Q: What does HSE give for BaTa7O9 (P4/mmm)?
A: The calculated energy band gap is 0.0 eV.

Task: estimate the r2SCAN+rVV10 with HSE06 band edges result for tetragonal PbTiO3(210) on a β-BeO2H2(011) substrate.
Answer: valence band offset of PbTiO3 with respect to BeO2H2 1.68 eV and conduction band offset of PbTiO3 with respect to BeO2H2 -3.07 eV